Simulation summary

| Formula | Space group | Case | Theory | V/N [Å³ per atom] |
|---|---|---|---|---|
| Cs2AuBr | No. 123 | - | SevenNet-l3i5 (machine-learned potential) | 42.8 |
| TiCoAl | No. 107 | -1.5% axial strain in the [001] direction | HISS | 13.1 |